Computed values

With GFN1-xTB (tight binding), we obtain for the indium gallium nitride In5GaN6 [P3m1] a cell volume (12 atoms) of 198.6 Å³.
Calculations on EuMoO4F [P2_1/c] with r2SCAN yield a volume of the unit cell (28 atoms) of 408.5 Å³.
With PET-OMAD-S (machine-learned potential), we obtain for the gallium antimonide GaSb [Pa-3] a unit cell volume (16 atoms) of 416.3 Å³ and a volume per atom of 26.02 Å³.
Calculations on ordered Si0.5Sn0.5 [P3m1] with PBEsol yield a unit-cell volume of 161.3 Å³ and a number of atoms in the cell of 6.
Calculations on the copper aluminum telluride Cu3AlTe4 [I-42m] with PET-OMAD-S (machine-learned potential) yield a unit-cell volume of 411.8 Å³, a number of atoms in the cell of 16 and a volume per atom of 25.74 Å³.
Calculations on Ca2NiIrO6 [P21/c] with r2SCAN yield a cell volume V (Z = 2) of 224.6 Å³ and a volume per atom of 11.23 Å³.
Calculations on ordered Al1.5Ga0.5O3 [Cm] with PBEsol yield a conventional cell volume of 193.3 Å³, a number of atoms in the cell of 20 and a volume per atom of 9.665 Å³.
Calculations on TiCu4Cd intermetallic [F-43m] with HSE06 yield a unit cell volume (Z = 4) of 333.0 Å³ and a volume per atom of 13.88 Å³.
With r2SCAN, we obtain for the beryllium zinc sulfide BeZnS2 [P-4m2] a cell volume V of 67.60 Å³ and a number of formula units Z of 1.
With rev-vdW-DF2, we obtain for PtTe2O8 [C2/m] (remark: doubtful: two programs disagree under rev-vdW-DF2) a unit cell volume (22 atoms) of 328.5 Å³.
With r2SCAN, we obtain for ZrZn11 intermetallic [Pm-3m] a volume of the conventional unit cell of 535.0 Å³, a number of atoms in the cell of 36 and a volume per atom of 14.86 Å³.
With r2SCAN, we obtain for TlBa2LaCu2O7 [Pmm2] a cell volume V (13 atoms) of 194.2 Å³.
With r2SCAN, we obtain for LuVPO [Pmma] a conventional cell volume of 135.6 Å³ and a number of atoms in the cell of 8.
With HISS, we obtain for the indium rhodium nickel carbide InRh2NiC [P4/mmm] a volume of the conventional unit cell of 62.90 Å³ and a number of formula units Z of 1.
Calculations on the titanium silicide Ti4Si [R-3m] with r2SCAN yield a volume of the conventional unit cell (hexagonal axes, 15 atoms) of 243.2 Å³ and a volume per atom of 16.21 Å³.
With r2SCAN, we obtain for the potassium cadmium oxide K2Cd2O3 [P2_1/c] a unit cell volume of 254.7 Å³, a number of formula units Z of 2 and a volume per atom of 18.19 Å³.